orthorhombic B4Fe3Mn (Pmm2, No. 25) / r2SCAN+SOC / magnetocrystalline anisotropy constant 0.38 MJ/m³ / magneto-crystalline anisotropy energy E_MCA 0.039 meV per magnetic atom / μ₀H_a 0.65 T / magnetic hardness parameter √(K/(μ₀M_s²)) 0.47 / theoretical (BH)_max 427 kJ/m³ / total spin magnetisation (μ₀M_spin) 1.48 T
orthorhombic CoCr5V6 (Immm, No. 71) / r2SCAN+SOC / magnetocrystalline anisotropy constant 0.0085 MJ/m³ / magneto-crystalline anisotropy energy E_MCA 0.0007 meV per magnetic atom / total spin magnetisation (μ₀M_spin) 0.17 T
monoclinic AgCrSe3Sr (P2_1/m, No. 11) / r2SCAN+SOC / magnetocrystalline anisotropy constant 0.054 MJ/m³ / magneto-crystalline anisotropy energy E_MCA 0.046 meV per magnetic atom / total spin magnetisation (μ₀M_spin) 0.26 T
orthorhombic Co3Fe3Ga2 (Pmmm, No. 47) / r2SCAN+SOC / magnetocrystalline anisotropy constant 0.51 MJ/m³ / magneto-crystalline anisotropy energy E_MCA 0.050 meV per magnetic atom / μ₀H_a 0.85 T / magnetic hardness parameter √(K/(μ₀M_s²)) 0.53 / theoretical (BH)_max 448 kJ/m³ / total spin magnetisation (μ₀M_spin) 1.50 T